When lanthanum scandate (LaScO₃) [No. 194] is calculated with r2SCAN, the absolute value of eQV_zz/h at the scandium nucleus is 50.6 MHz and the highest zero-field quadrupole resonance frequency of the Sc nuclei is 10.8 MHz.
When Ba₂PdCuSb₂ [No. 187] is calculated with r2SCAN+rVV10, the absolute value of eQV_zz/h at the palladium nucleus is 106 MHz, the highest zero-field quadrupole resonance frequency of the Pd nuclei is 31.7 MHz, the Cu-site Vzz is 6.58 ×10²¹ V/m², the asymmetry parameter of the electric field gradient at Cu is 0.00, the absolute value of eQV_zz/h at the copper nucleus is 35.0 MHz and the highest zero-field quadrupole resonance frequency of the Cu nuclei is 17.5 MHz.
When LaZrGe [I4/mmm] is calculated with r2SCAN, the absolute value of eQV_zz/h at the zirconium nucleus is 22.7 MHz, the highest zero-field quadrupole resonance frequency of the Zr nuclei is 6.73 MHz, the Ge-site Vzz is -0.24 ×10²¹ V/m², the asymmetry parameter of the electric field gradient at Ge is 0.00, the absolute value of eQV_zz/h at the germanium nucleus is 1.15 MHz and the highest zero-field quadrupole resonance frequency of the Ge nuclei is 0.192 MHz.
When Ge₂AsTe₄ [No. 12] is calculated with r2SCAN+rVV10, the absolute value of eQV_zz/h at the arsenic nucleus is 19.7 MHz and the highest zero-field quadrupole resonance frequency of the As nuclei is 11.2 MHz.
When Na₃BaSr₂Sb₃ [No. 38] is calculated with r2SCAN+rVV10, the absolute value of eQV_zz/h at the strontium nucleus is 34.6 MHz and the highest zero-field quadrupole resonance frequency of the Sr nuclei is 5.76 MHz.
When ZrPtAl [No. 62] is calculated with r2SCAN, the absolute value of eQV_zz/h at the aluminum nucleus is 4.33 MHz and the highest zero-field quadrupole resonance frequency of the Al nuclei is 1.25 MHz.
We ran r2SCAN on PtInAl [No. 62] and found that its absolute value of eQV_zz/h at the aluminum nucleus is 1.80 MHz and its highest zero-field quadrupole resonance frequency of the Al nuclei is 0.478 MHz.
We ran r2SCAN on MgTi₂FeIr₂Al₂ [No. 115] and found that its absolute value of eQV_zz/h at the titanium nucleus is 9.63 MHz, its highest zero-field quadrupole resonance frequency of the Ti nuclei is 1.93 MHz, its Fe-site Vzz is -0.17 ×10²¹ V/m², its asymmetry parameter of the electric field gradient at Fe is 0.00, its Al-site Vzz is -0.22 ×10²¹ V/m² and its asymmetry parameter of the electric field gradient at Al is 0.70.
We ran r2SCAN on SrNiPt [No. 194] and found that its absolute value of eQV_zz/h at the nickel nucleus is 27.9 MHz and its highest zero-field quadrupole resonance frequency of the Ni nuclei is 13.9 MHz.
We ran r2SCAN on ScZnAl [No. 74] and found that its absolute value of eQV_zz/h at the zinc nucleus is 5.71 MHz, its highest zero-field quadrupole resonance frequency of the Zn nuclei is 1.71 MHz, its Al-site Vzz is 1.27 ×10²¹ V/m², its asymmetry parameter of the electric field gradient at Al is 0.13, its absolute value of eQV_zz/h at the aluminum nucleus is 4.49 MHz and its highest zero-field quadrupole resonance frequency of the Al nuclei is 1.34 MHz.
When ZrAsP [No. 129] is calculated with r2SCAN, the absolute value of eQV_zz/h at the arsenic nucleus is 39.2 MHz, the highest zero-field quadrupole resonance frequency of the As nuclei is 19.6 MHz, the P-site Vzz is -10.0 ×10²¹ V/m² and the asymmetry parameter of the electric field gradient at P is 0.00.
When Rb₃La₂InO₆ [No. 12] is calculated with r2SCAN, the absolute value of eQV_zz/h at the indium nucleus is 70.7 MHz and the highest zero-field quadrupole resonance frequency of the In nuclei is 11.8 MHz.
When LaAuAl [No. 62] is calculated with r2SCAN, the absolute value of eQV_zz/h at the aluminum nucleus is 2.79 MHz and the highest zero-field quadrupole resonance frequency of the Al nuclei is 0.792 MHz.
We ran r2SCAN on Nb₂Cr₃Al [No. 166] and found that its absolute value of eQV_zz/h at the chromium nucleus is 9.64 MHz, its highest zero-field quadrupole resonance frequency of the Cr nuclei is 4.82 MHz, its Al-site Vzz is -1.67 ×10²¹ V/m², its asymmetry parameter of the electric field gradient at Al is 0.00, its absolute value of eQV_zz/h at the aluminum nucleus is 5.90 MHz and its highest zero-field quadrupole resonance frequency of the Al nuclei is 1.77 MHz.
We ran r2SCAN on Ag₁₂ZnAl₆ [No. 148] and found that its absolute value of eQV_zz/h at the aluminum nucleus is 1.10 MHz and its highest zero-field quadrupole resonance frequency of the Al nuclei is 0.296 MHz.
When CsZnSnBr₅ [No. 15] is calculated with r2SCAN+rVV10, the absolute value of eQV_zz/h at the zinc nucleus is 3.99 MHz, the highest zero-field quadrupole resonance frequency of the Zn nuclei is 1.20 MHz, the Sn-site Vzz is -10.7 ×10²¹ V/m² and the asymmetry parameter of the electric field gradient at Sn is 0.24.
When Y₄NiAl [No. 216] is calculated with r2SCAN, the absolute value of eQV_zz/h at the aluminum nucleus is 4.14 MHz and the highest zero-field quadrupole resonance frequency of the Al nuclei is 1.24 MHz.
When LaCoAl [No. 57] is calculated with r2SCAN, the absolute value of eQV_zz/h at the cobalt nucleus is 32.0 MHz, the highest zero-field quadrupole resonance frequency of the Co nuclei is 6.80 MHz, the Al-site Vzz is -2.23 ×10²¹ V/m², the asymmetry parameter of the electric field gradient at Al is 0.17, the absolute value of eQV_zz/h at the aluminum nucleus is 7.91 MHz and the highest zero-field quadrupole resonance frequency of the Al nuclei is 2.36 MHz.
We ran r2SCAN on Ba₂MgAu₄Al₃ [No. 115] and found that its absolute value of eQV_zz/h at the magnesium nucleus is 8.74 MHz and its highest zero-field quadrupole resonance frequency of the Mg nuclei is 2.62 MHz.
When CaPdIn₅ [No. 123] is calculated with r2SCAN, the absolute value of eQV_zz/h at the palladium nucleus is 5.53 MHz and the highest zero-field quadrupole resonance frequency of the Pd nuclei is 1.66 MHz.
When aluminium tantalate (AlTaO₄) [No. 14] is calculated with r2SCAN, the absolute value of eQV_zz/h at the tantalum nucleus is 2139 MHz and the highest zero-field quadrupole resonance frequency of the Ta nuclei is 454 MHz.
When Mg₂In₂Bi₃ [No. 2] is calculated with r2SCAN+rVV10, the absolute value of eQV_zz/h at the indium nucleus is 151 MHz and the highest zero-field quadrupole resonance frequency of the In nuclei is 23.0 MHz.
We ran r2SCAN on Hf₄C₂TeS [No. 187] and found that its absolute value of eQV_zz/h at the sulfur nucleus is 3.49 MHz and its highest zero-field quadrupole resonance frequency of the S nuclei is 1.75 MHz.
We ran r2SCAN+rVV10 on ZrTaS₄ [No. 10] and found that its absolute value of eQV_zz/h at the tantalum nucleus is 982 MHz and its highest zero-field quadrupole resonance frequency of the Ta nuclei is 205 MHz.
When Ba₂LaF₆ [No. 71] is calculated with r2SCAN, the absolute value of eQV_zz/h at the lanthanum nucleus is 13.7 MHz and the highest zero-field quadrupole resonance frequency of the La nuclei is 2.91 MHz.
When NaSbP₂S₆ [No. 4] is calculated with r2SCAN, the absolute value of eQV_zz/h at the antimony nucleus is 239 MHz and the highest zero-field quadrupole resonance frequency of the Sb nuclei is 71.6 MHz.
When MnPtAsO₆ [No. 15] is calculated with r2SCAN+U, the absolute value of eQV_zz/h at the arsenic nucleus is 30.4 MHz and the highest zero-field quadrupole resonance frequency of the As nuclei is 15.8 MHz.
We ran r2SCAN on Cs₂CuF₆ [No. 139] and found that its absolute value of eQV_zz/h at the copper nucleus is 76.6 MHz and its highest zero-field quadrupole resonance frequency of the Cu nuclei is 38.3 MHz.
When CaPd₂Al₃ [No. 191] is calculated with r2SCAN, the absolute value of eQV_zz/h at the aluminum nucleus is 8.05 MHz and the highest zero-field quadrupole resonance frequency of the Al nuclei is 2.13 MHz.
When Ba₂LaCu₂CoO₇ [No. 47] is calculated with r2SCAN+U, the absolute value of eQV_zz/h at the lanthanum nucleus is 58.5 MHz, the highest zero-field quadrupole resonance frequency of the La nuclei is 12.5 MHz, the Cu-site Vzz is -9.93 ×10²¹ V/m², the asymmetry parameter of the electric field gradient at Cu is 0.02, the absolute value of eQV_zz/h at the copper nucleus is 52.8 MHz and the highest zero-field quadrupole resonance frequency of the Cu nuclei is 26.4 MHz.
When MgTaSn [No. 129] is calculated with r2SCAN, the absolute value of eQV_zz/h at the tantalum nucleus is 1099 MHz, the highest zero-field quadrupole resonance frequency of the Ta nuclei is 235 MHz, the Sn-site Vzz is -5.40 ×10²¹ V/m² and the asymmetry parameter of the electric field gradient at Sn is 0.00.
We ran r2SCAN on ZrAg₃In [No. 63] and found that its absolute value of eQV_zz/h at the indium nucleus is 217 MHz and its highest zero-field quadrupole resonance frequency of the In nuclei is 36.1 MHz.